Calculations on ZrTaMo2S8 [P-6m2] with rev-vdW-DF2 yield a DOS within ~0.4 eV of E_F of 0.304 states/eV per atom.
Calculations on CoAuSn4 [P4/mmm] with DFT (r2SCAN) yield a CIELAB lightness L* of 82, a CIELAB a* of -2, a CIELAB b* of -1 and a C*_ab of 2.
With hybrid DFT (HSE06), we obtain for the (101) face of AgPd(SO4)2 [C2/m, monoclinic] (4 O termination above S, from the bulk band edges) a surface ionization potential of 8.10 eV.
With DFT (r2SCAN), we obtain for LaPd12 [I4/mmm] a La 5d orbital occupancy per atom of 1.8, a lanthanum 5d band centre (filled states only, Fermi level at zero) of -2.69 eV, a La 4f orbital occupancy per atom of 0.2, a lanthanum 4f band centre (filled states only, Fermi level at zero) of -1.84 eV, a Pd 4d orbital occupancy per atom of 9.3 and a palladium 4d band centre (filled states only, Fermi level at zero) of -2.45 eV.
Calculations on CuNiZrTe3 [C2/m, monoclinic] with DFT (r2SCAN) yield a N(E_F) of 0.41 per eV per atom.
Calculations on the (010) surface of In3Al2PSb4 [Cm] (6.6 Å film) with hybrid DFT (HSE06) yield a calculated minimum direct band gap of 1.080 eV.
With DFT (r2SCAN), we obtain for TbPt2Si2 [I4/mmm, tetragonal] an Im ε_inter at ħω = 0.5 eV of 43, an Im ε_inter at ħω = 0.75 eV of 41, an Im ε_inter at ħω = 1 eV of 30, an Im ε_inter at ħω = 1.25 eV of 22, an Im ε_inter at ħω = 1.5 eV of 19 and an Im ε_inter at ħω = 2 eV of 11.
Calculations on N2O [Pnma, orthorhombic] with DFT (r2SCAN) yield an electronic band gap at the r2SCAN level without SOC of 6.37 eV.
With DFT (r2SCAN), we obtain for SrAcON [P4/mmm, tetragonal] an unsigned quadrupole coupling constant (QCC) of N of 0.889 MHz and a position of the highest-frequency peak in the nitrogen NQR spectrum of 0.666 MHz.
Calculations on BiCuP2Se6 [R-3, rhombohedral] with r2SCAN+rVV10 yield an elastic shear modulus of 15.1 GPa, a Young's modulus (Y) of 38.5 GPa, a negative ratio of transverse to axial strain of 0.27, a ρ_calc of 5.33 g/cm³, a bulk modulus of elasticity of 23.7 GPa and a universal anisotropy factor A_U of 2.7.
With DFT (r2SCAN), we obtain for Hf3VRh2 [P4/mmm, tetragonal] a C11 of 218 GPa, a C12 of 145 GPa, a C13 of 112 GPa, a C33 of 264 GPa, a C44 of 56.9 GPa and a C66 of 70.5 GPa.
Calculations on MnZrSe4 [C2/m] with r2SCAN+rVV10 yield an rms displacement of Se along the a axis at 298 K of 0.110 Å, a root mean square displacement (RMSD) of Se along the crystallographic b axis at 298 K of 0.096 Å and a root mean square atomic displacement (Se, ∥ c, 298 K) of 0.101 Å.
With r2SCAN+rVV10 shifted to the HSE06 gap, we obtain for LiSc2I6 [P-1, triclinic] a refractive index n (λ → ∞) of 2.35, a high-frequency relative permittivity of 5.54, a long-wavelength birefringence of 0.571, an optical anisotropy Δn (589 nm) of 2.123, an E_onset (direct absorption, α = 1/μm) of 1.36 eV and a calculated onset–gap separation (E_onset − E_gap) of 0.28 eV.
Calculations on Sc2Ni6B [Fm-3m] (+2.4% uniaxial strain along [110]) with hybrid DFT (HSE06) yield a DOS within ~0.2 eV of E_F of 0.455 states/eV per atom, an energy difference ΔE with respect to the unstrained lattice of -3.740 meV per atom and a uniaxial stress (+ tensile, − compressive) of -0.529 GPa.
With DFT (LDA), we obtain for ordered TaWSe3Te0.5S0.5 [Cm, monoclinic] (remark: doubtful: it includes the strain energy of another functional's geometry) a ΔH_f of -0.68 eV atom⁻¹.
With DFT (r2SCAN), we obtain for CaEu2UN4 [I4/mmm, tetragonal] a mean atomic volume of 15.7 Å³/atom.
With DFT (r2SCAN), we obtain for zircon-type TbAsO4 a specific heat at constant volume at 298 K of 0.370 J/(g K).
Calculations on Chevrel-phase Mo3Se4 with DFT (r2SCAN) yield a shortest Mo–Se distance of 2.54 Å.
Calculations on SiTe2(01-11) on a CaH2(011) substrate with r2SCAN+rVV10 (remark: this method failed a lab check: work of separation) yield a work of interfacial separation of 0.42 J m-2.
Calculations on IrPdB [Fdd2, orthorhombic] with DFT (r2SCAN) yield a superconducting pairing gap of 0.024 meV, a London penetration depth λ_L of 69 nm, a coherence length of 2300 nm, a renormalized Sommerfeld coefficient γ_0(1 + λ_ep) of 4.0 mJ/(K² mol of formula units), a total density of states at E_F (spin up + spin down) of 0.41 per eV per atom and an unscreened plasma energy ħω_pl of 3.4 eV.
Calculations on Cs2LiScCl6 [R-3m, rhombohedral] with r2SCAN+rVV10 yield an effective mass of conduction electrons within the a–b plane of 5.2 mₑ.
With HSE06+SOC, we obtain for B2 RhGa [Pm-3m] an intrinsic Seebeck coefficient at 300 K with DOS scattering of 8 uV/K, an intrinsic Seebeck coefficient at 600 K with DOS scattering of 15 uV/K and an intrinsic Seebeck coefficient at 900 K with DOS scattering of 21 uV/K.
With r2SCAN+SOC, we obtain for valence-band holes in NbNiTe5 [Cmcm, orthorhombic] (remark: The undoped crystal's own electrons and holes change the coefficient by 10 μV/K or more up to 10²¹ per cm³ at 300 K, up to 10²¹ at 600 K and up to 10²¹ at 900 K, and the second set's often at heavier doping and lower temperature too. Those values, of which some even have their sign reversed, hang on the overlap, and on giving electrons and holes the same relaxation time. r2SCAN can close a real gap. HSE06 gives these bands no gap) a S at carrier concentration 1e+18 cm⁻³ and T = 600 K of 0 uV/K, a S at carrier concentration 1e+19 cm⁻³ and T = 600 K of 0 uV/K, a S at carrier concentration 1e+20 cm⁻³ and T = 600 K of -1 uV/K and a S at carrier concentration 1e+21 cm⁻³ and T = 600 K of -1 uV/K.
With GAM, we obtain for ordered ZrNbTa2Si1.5Ge0.5 [I4mm, tetragonal] a ΔH_f of -0.67 eV atom⁻¹.
With r2SCAN+rVV10 with HSE06 band edges, we obtain for the InN(11-20)/Li3NbO4(100) interface a hole barrier from the film into the substrate of 1.94 eV and an electron barrier from the substrate into the film of -2.86 eV.
With r2SCAN+rVV10, we obtain for C7H4N3OTl [P-1, triclinic] a hull distance of 366 meV per atom, a cohesion energy of 5.11 eV atom⁻¹, a ρ_calc of 3.13 g/cm³ and a formation energy E_f calculated with spin–orbit coupling (SOC) of 0.083 eV atom⁻¹.
Calculations on Bi2MgPtO6 [P2_1/c, monoclinic] (at 300 K) with DFT (r2SCAN) yield a single-grain lattice thermal conductivity κ_l (a axis, 100 nm grain) of 3.5 W/m-K, a grain-interior phonon thermal conductivity parallel to b at 100 nm grain size of 2.4 W/m-K and a lattice thermal conductivity along the c axis within a single 100 nm grain of 2.9 W/m-K.
Calculations on CeFeF6 [Fm-3m, cubic] with hybrid DFT (HSE06) yield a calculated smallest direct band-gap energy E_g,dir of 5.05 eV.
With DFT (r2SCAN), we obtain for YIrGaAl4 [P4/mmm, tetragonal] a C11 of 231 GPa, a C12 of 37.0 GPa, a C13 of 51.9 GPa, a C33 of 206 GPa, a C44 of 69.8 GPa and a C66 of 53.0 GPa.
Calculations on Ba2SiO4 [Pnma, orthorhombic] with DFT (r2SCAN) yield a C44 of 41.4 GPa, a C55 of 37.1 GPa and a C66 of 27.6 GPa.
Calculations on C22H24CuN4O4 [P-1, triclinic] with hybrid DFT (HSE06) yield a calculated bandgap energy of 3.92 eV.
Calculations on a neutral antimony antisite on the copper site in Ti5CuSb2 [C2/c, monoclinic] (32-atom cell, from the pure elements) with DFT (LDA) (remark: doubtful: it includes the strain energy of another functional's geometry) yield a formation enthalpy of -1.88 eV.